DFT results

According to HSE06 + spin-orbit coupling, valence-band holes in ZnPtF6 [#148] (remark: The holes are so heavy that they may hop rather than move in bands, which the calculation assumes) has a maximum PF/τ at 300 K of 9.6 ×10¹⁰ W/(m K² s), a maximum PF/τ at 600 K of 6.3 ×10¹⁰ W/(m K² s) and a maximum PF/τ at 900 K of 4.5 ×10¹⁰ W/(m K² s).
At the r2SCAN + spin-orbit coupling level, electrons in Ba8SrB6N12 [Pm-3m] shows a (S²σ/τ)_max at T = 300 K subject to abs(S) ≥ 100 μV/K of 10 ×10¹⁰ W/(m K² s).
According to r2SCAN + spin-orbit coupling, free carriers (electrons) in HfSnO3 [#148] has a maximum PF/τ at 300 K of 25 ×10¹⁰ W/(m K² s), a maximum PF/τ at 600 K of 43 ×10¹⁰ W/(m K² s) and a maximum PF/τ at 900 K of 56 ×10¹⁰ W/(m K² s).
At the r2SCAN + spin-orbit coupling level, valence-band holes in CdI2-type HfSe2 (remark: The undoped crystal's own electrons and holes change the coefficient by 10 μV/K or more up to 10¹⁸ per cm³ at 600 K and up to 10¹⁹ at 900 K, and the second set's often at heavier doping and lower temperature too. Those values hang on the gap, and on giving electrons and holes the same relaxation time. r2SCAN usually makes a gap too narrow. HSE06 gives these bands a gap of 0.96 eV) shows a maximum PF/τ at 300 K of 8.4 ×10¹⁰ W/(m K² s), a maximum PF/τ at 600 K of 23 ×10¹⁰ W/(m K² s) and a maximum PF/τ at 900 K of 39 ×10¹⁰ W/(m K² s).
At the r2SCAN + spin-orbit coupling level, free carriers (electrons) in Ba5Bi2OTe [#123] (remark: The undoped crystal's own electrons and holes change the coefficient by 10 μV/K or more up to 10¹⁹ per cm³ at 600 K and up to 10¹⁹ at 900 K, and the second set's often at heavier doping and lower temperature too. Those values, of which some even have their sign reversed, hang on the gap, and on giving electrons and holes the same relaxation time. r2SCAN usually makes a gap too narrow) shows a (S²σ/τ)_max at T = 300 K subject to abs(S) ≥ 100 μV/K of 2.3 ×10¹⁰ W/(m K² s) and a (S²σ/τ)_max at T = 600 K subject to abs(S) ≥ 100 μV/K of 19 ×10¹⁰ W/(m K² s).
According to HSE06 + spin-orbit coupling, valence-band holes in VSbO5 [#15] has a maximum PF/τ at 300 K of 13 ×10¹⁰ W/(m K² s), a maximum PF/τ at 600 K of 16 ×10¹⁰ W/(m K² s) and a maximum PF/τ at 900 K of 17 ×10¹⁰ W/(m K² s).
According to r2SCAN + spin-orbit coupling, valence-band holes in BiInSeS2 [#11] (remark: The undoped crystal's own electrons and holes change the coefficient by 10 μV/K or more up to 10¹⁸ per cm³ at 900 K, and the second set's often at heavier doping and lower temperature too. Those values hang on the gap, and on giving electrons and holes the same relaxation time. r2SCAN usually makes a gap too narrow. HSE06 gives these bands a gap of 1.35 eV) has a maximum PF/τ at 300 K of 26 ×10¹⁰ W/(m K² s), a maximum PF/τ at 600 K of 44 ×10¹⁰ W/(m K² s) and a maximum PF/τ at 900 K of 57 ×10¹⁰ W/(m K² s).
According to r2SCAN + spin-orbit coupling, free carriers (electrons) in Sr3Si2P4 [#15] has a maximum PF/τ at 600 K of 25 ×10¹⁰ W/(m K² s) and a maximum PF/τ at 900 K of 40 ×10¹⁰ W/(m K² s).
At the r2SCAN + spin-orbit coupling level, free carriers (electrons) in Cd5TeS4 [#160] (remark: The undoped crystal's own electrons and holes change the coefficient by 10 μV/K or more up to 10¹⁸ per cm³ at 300 K, up to 10¹⁹ at 600 K and up to 10¹⁹ at 900 K, and the second set's often at heavier doping and lower temperature too. Those values hang on the gap, and on giving electrons and holes the same relaxation time. r2SCAN can close a real gap. HSE06 gives these bands a gap of 0.31 eV) shows a (S²σ/τ)_max at T = 600 K subject to abs(S) ≥ 100 μV/K of 3.3 ×10¹⁰ W/(m K² s) and a (S²σ/τ)_max at T = 900 K subject to abs(S) ≥ 100 μV/K of 6.0 ×10¹⁰ W/(m K² s).
At the HSE06 + spin-orbit coupling level, free carriers (electrons) in γ-SnF2 [#92] shows a maximum PF/τ at 300 K of 9.4 ×10¹⁰ W/(m K² s), a maximum PF/τ at 600 K of 30 ×10¹⁰ W/(m K² s) and a maximum PF/τ at 900 K of 52 ×10¹⁰ W/(m K² s).
At the HSE06 + spin-orbit coupling level, electrons in CaAl2Si2O8 [P21] shows a maximum PF/τ at 300 K of 3.0 ×10¹⁰ W/(m K² s), a maximum PF/τ at 600 K of 8.1 ×10¹⁰ W/(m K² s) and a maximum PF/τ at 900 K of 15 ×10¹⁰ W/(m K² s).
At the HSE06 + spin-orbit coupling level, free carriers (electrons) in CaMgSi2O6 [#15] shows a maximum PF/τ at 300 K of 2.9 ×10¹⁰ W/(m K² s), a maximum PF/τ at 600 K of 8.0 ×10¹⁰ W/(m K² s) and a maximum PF/τ at 900 K of 15 ×10¹⁰ W/(m K² s).
At the HSE06 + spin-orbit coupling level, free carriers (electrons) in SrZrO3 [#62] shows a maximum PF/τ at 300 K of 13 ×10¹⁰ W/(m K² s), a maximum PF/τ at 600 K of 43 ×10¹⁰ W/(m K² s) and a maximum PF/τ at 900 K of 76 ×10¹⁰ W/(m K² s).
According to r2SCAN + spin-orbit coupling, free carriers (electrons) in Bi2Se2S [#166] (remark: The undoped crystal's own electrons and holes change the coefficient by 10 μV/K or more up to 10¹⁸ per cm³ at 300 K, up to 10¹⁹ at 600 K and up to 10¹⁹ at 900 K, and the second set's often at heavier doping and lower temperature too. Those values hang on the gap, and on giving electrons and holes the same relaxation time. r2SCAN usually makes a gap too narrow. HSE06 gives these bands a gap of 0.13 eV) has a maximum PF/τ at 300 K of 1.9 ×10¹⁰ W/(m K² s), a maximum PF/τ at 600 K of 6.4 ×10¹⁰ W/(m K² s) and a maximum PF/τ at 900 K of 12 ×10¹⁰ W/(m K² s).
At the HSE06 + spin-orbit coupling level, free carriers (electrons) in ZnAl2B28 [#1] shows a maximum PF/τ at 300 K of 7.7 ×10¹⁰ W/(m K² s), a maximum PF/τ at 600 K of 16 ×10¹⁰ W/(m K² s) and a maximum PF/τ at 900 K of 20 ×10¹⁰ W/(m K² s).
At the HSE06 + spin-orbit coupling level, free carriers (electrons) in CdSnAsP [#9] shows a (S²σ/τ)_max at T = 900 K subject to abs(S) ≥ 100 μV/K of 4.6 ×10¹⁰ W/(m K² s).